Computed values

## Mo2VS3Se3 (Cm)
rev-vdW-DF2 results
conventional cell volume (18 atoms): 338.4 Å³

## ZrPTe (P4/nmm, tetragonal)
r2SCAN+rVV10 results
unit-cell volume (6 atoms): 136.9 Å³

## rock-salt lanthanum monosulphide (Fm-3m, cubic)
r2SCANh results
volume of the unit cell (8 atoms): 203.4 Å³

## TiAl2 (I41/amd)
OFR2 results
unit-cell volume: 373.4 Å³
number of formula units Z: 8

## Nb5As4 (I4/m, tetragonal)
r²SCAN results
volume of the conventional unit cell: 340.2 Å³
number of formula units Z: 2

## TiZr2Se2S4 (P-3m1, trigonal)
r2SCAN+D4 results
unit cell volume (Z = 1): 206.8 Å³

## In (R-3m)
PBEsol results
volume of the conventional unit cell (hexagonal axes, 9 atoms): 230.7 Å³

## Ni2Pr2Br (P6_3/mmc, hexagonal)
r2SCAN+rVV10 results
conventional cell volume (Z = 2): 233.3 Å³

## SnCuDy3Se7 (P6_3, hexagonal)
r²SCAN results
cell volume: 582.7 Å³
number of atoms in the cell: 24

## PdCo2Mn2Sb (P-3m1, trigonal)
r²SCAN results
cell volume: 84.60 Å³
number of formula units Z: 1

## Ni5SiB (P4/mmm)
r²SCAN results
cell volume (7 atoms): 69.44 Å³

## BiAt3 (R-3, rhombohedral)
vdW-DF2 results
unit cell volume (hexagonal axes): 1251 Å³
number of atoms in the cell: 24

## Al11Co13 (P4/mmm, tetragonal)
r²SCAN results
cell volume V: 273.1 Å³
number of atoms in the cell: 24
volume per atom: 11.38 Å³

## Hf8Ni (I4/mmm)
r²SCAN results
cell volume V: 371.2 Å³
number of formula units Z: 2

## cuprite (dicopper oxide)
RPBE+D3 results
unit-cell volume (Z = 2): 81.33 Å³

## Fr5BrF4 (C2/m, monoclinic)
r2SCAN+rVV10 results
volume of the unit cell (20 atoms): 643.2 Å³